Q: What does r²SCAN give for SrLa2Pt9 (R-3m)?
A: The nearest neighbours (Pt–Pt) is 2.71 Å, the nearest neighbours (La–Pt) is 3.11 Å and the nearest neighbours (Sr–Pt) is 3.17 Å.

Q: What does r2SCAN+rVV10 give for Ba1 Ga1 Sb1 (P3m1, trigonal) (at 600 K)?
A: The lattice thermal conductivity (a) is 3.0 W/(m K), the lattice thermal conductivity (b) is 3.0 W/(m K) and the lattice thermal conductivity (c) is 2.5 W/(m K).

Q: What does r²SCAN give for Au1 Pt2 Zn1 (R-3m, rhombohedral)?
A: The shear modulus is 47.0 GPa, the Young's modulus is 131 GPa, the Poisson ratio is 0.39, the density is 17.6 g/cm³, the hydrostatic bulk modulus is 194 GPa and the universal anisotropy index is 1.2.

Q: What does r2SCAN+SOC give for Mn3Ge (P63/mmc) (at 16 GPa)?
A: The density of states within about 0.2 eV of the Fermi level is 0.593 states/eV per atom, the largest spin moment on one atom is 1.723 μB and the largest orbital moment on one atom, in size is 0.013 μB.
Experiment gives Mn3Ge (hexagonal, P63/mmc) at ambient pressure an ordered moment of 2 μB (for Mn, neutron diffraction).

Task: estimate the r2SCAN+rVV10 with HSE06 band edges result for a V_P center in Al1 P3 Sr3 (Cmce, orthorhombic) (site 16g at 0.16 0.2 0.62, in the growth that favours it most) (remark: further charges may be stable).
Answer: formation energy with Fermi level in mid gap 0.73 eV

Q: What does r2SCAN + SOC give for Cr1 Cu1 Ga2 Pd4 (P4/mmm, tetragonal)?
A: The orbital moments (spins along c, Pd) is 0.006 μB, the orbital moments (spins along c, Cu) is 0.003 μB, the orbital moments (spins along a, Pd) is 0.005 μB and the orbital moments (spins along a, Cu) is 0.004 μB.

Task: estimate the r²SCAN result for Ag2 Ga9 Mg3 (Immm, orthorhombic).
Answer: nearest neighbours (Ga–Ga) 2.49 Å, nearest neighbours (Ag–Ga) 2.70 Å, nearest neighbours (Mg–Ag) 3.01 Å and nearest neighbours (Mg–Ga) 3.02 Å

Task: estimate the r²SCAN result for F6 Li2 Nb1 (P-31m, trigonal).
Answer: electron mass (in the ab plane) 25 m_e

Task: estimate the r²SCAN result for Co1 Mn2 N4 Ru1 (P1, triclinic).
Answer: mean Bader charge (Co) 1.04 e, mean Bader charge (Mn) 1.40 e, mean Bader charge (Ru) 1.08 e and mean Bader charge (N) -1.23 e

Task: estimate the HSE06+D3(BJ) result for ordered Al2Se1.5S1.5 (Cm, monoclinic) (+0.5% uniaxial strain along [001]).
Answer: lowest optical phonon at the zone centre (negative if imaginary) 55.64 cm⁻¹

Task: estimate the r2SCAN+rVV10 result for amorphous SnInGeOx (Sn:In:Ge = 58:31:11) (remark: a learned potential made the glass).
Answer: density 6.44 g/cm³

Task: estimate the r²SCAN result for Au1 Ca2 Pt1 (Fm-3m, cubic).
Answer: reflectance (450 nm) 56 %, reflectance (550 nm) 62 %, reflectance (633 nm) 66 % and reflectance (650 nm) 65 %

Task: estimate the r2SCAN+rVV10 result for C10H18CuN4O14P4 (P-1, triclinic).
Answer: energy above hull 211 meV/atom, cohesive energy 4.69 eV/atom and density 2.10 g/cm³

Task: estimate the r²SCAN result for Ge3 Hf3 Ta2 (P63/mcm, hexagonal).
Answer: absorption of a small sphere in water (400 to 700 nm) 13 μm²/μm³ and absorption of a small sphere in water (700 to 1350 nm) 4.5 μm²/μm³

Task: estimate the r2SCAN with HSE06 band edges result for an O_P center in Be2 Ge1 P4 Sn1 (I-4, tetragonal) (in the growth that favours it most).
Answer: formation energy with Fermi level in mid gap 3.36 eV

Q: What does rVV10 give for alpha-Bi2SeO5 (+1.6% uniaxial strain along [001], other dimensions held) (remark: without LO-TO splitting)?
A: The highest zone-center phonon is 740 cm⁻¹.

Q: What does r2SCAN with HSE06 band edges give for Pr on Bi's site in Bi3In5S12 (C2/m) (site 4i at 0.32 0 0.77, in the growth that favours it most)?
A: The formation energy with Fermi level at valence band top (charge +2) is -1.24 eV, the formation energy with Fermi level at valence band top (charge +1) is -0.16 eV and the formation energy with Fermi level at valence band top (charge 0) is 0.01 eV.

Q: What does r2SCAN+rVV10 give for Co(10-11) [P63/mmc] on a KNbO3(010) [Amm2] substrate?
A: The shortest distance across is 1.99 Å and the interface dipole is 0.591 eV.

Task: estimate the r2SCAN+rVV10 result for Ca3Ti2O7(100) [Cmc21] on a HfGeTe4(010) [Cmc21] substrate.
Answer: work of separation 0.303 J/m², shortest distance across 2.67 Å and interface dipole -0.939 eV

Q: What does r2SCAN+rVV10 give for C6H8CuIN2 (P21/c, monoclinic)?
A: The hole mass (at 2° from a) is 0.43 m_e and the hole mass (at 2° from the normal to the ab plane) is 19 m_e.

Task: estimate the r²SCAN result for the Mg_Hf-Sc_Hf complex in ordered Hf0.5Zr0.5O2 (Pc, monoclinic) (an ordered alloy) (remark: the host may rearrange around Mg_Hf–Sc_Hf(0)).
Answer: transition level above valence band (0/-1) 0.20 eV

Q: What does r2SCANh give for KMgBO3 (P213)?
A: The calculated least direct gap is 6.16 eV, the density is 2.58 g/cm³ and the energy above competing phases is 1 meV/atom.
Experimentally, it has a density of 2.543 g/cm³ (powder, X-ray density, X-ray diffraction).

Q: What does r2SCAN+rVV10 give for Bi2 Ca1 K2 Yb1 (P-4m2, tetragonal)?
A: The electron mass (in the ab plane) is 0.35 m_e and the electron mass (along c) is 0.58 m_e.

Task: estimate the r²SCAN result for HfTiSi2O8 (I-4m2).
Answer: rms displacement along one axis at 298 K (Hf) 0.050 Å, rms displacement along one axis at 298 K (Ti) 0.058 Å, rms displacement along one axis at 298 K (Si) 0.053 Å and rms displacement along one axis at 298 K (O) 0.074 Å

Task: estimate the r²SCAN result for a Pd_Pt center (site 2 of 2) in Ir1 La3 Pt2 (C2/m, monoclinic) (1 in 12).
Answer: density of states within about 0.4 eV of the Fermi level 0.589 states/eV per atom

Task: estimate the r²SCAN result for Br1 C1 La2 N3 (Cmmm, orthorhombic).
Answer: electron effective mass 0.97 electron masses

Task: estimate the HSE06 + SOC result for hole carriers in Ca1 Se4 Sn1 Sr2 (P2/m, monoclinic).
Answer: Seebeck coefficient at 600 K (doping 1e+18 per cm³) 618 μV/K, Seebeck coefficient at 600 K (doping 1e+19 per cm³) 421 μV/K, Seebeck coefficient at 600 K (doping 1e+20 per cm³) 242 μV/K and Seebeck coefficient at 600 K (doping 1e+21 per cm³) 113 μV/K

Task: estimate the r2SCAN+rVV10 with HSE06 band edges result for a Tb_Sr center in Al2 Se4 Sr1 (Cccm, orthorhombic).
Answer: unpaired electrons outside 4f shells (charge +1) 0.00, unpaired electrons outside 4f shells (charge 0) 1, unpaired electrons outside 4f shells (charge -1) 0.00 and unpaired electrons outside 4f shells (charge -2) 1

Task: estimate the r²SCAN result for Au5 Ga2 Ge2 (C2/m, monoclinic).
Answer: mean Bader basin volume (Au) 22.6 Å³, mean Bader basin volume (Ga) 14.3 Å³ and mean Bader basin volume (Ge) 17.7 Å³

Task: estimate the r²SCAN result for K3 Nd1 O8 V2 (001) (P21/m, monoclinic) (outermost layer O (out of KVO2), subsurface KVO (out of KVO2) and 2 O).
Answer: outer atoms move out from slab middle (O) -0.23 Å

Task: estimate the r²SCAN result for Ag5 Pt1 (Cm, monoclinic).
Answer: absorption of a small sphere in water (400 to 700 nm) 26 μm²/μm³ and absorption of a small sphere in water (700 to 1350 nm) 4.4 μm²/μm³

Task: estimate the r2SCAN+U result for Li3 O10 V5 (P1, triclinic) (remark: the magnetic order is undecided).
Answer: magnetic moment 0.00 μB per atom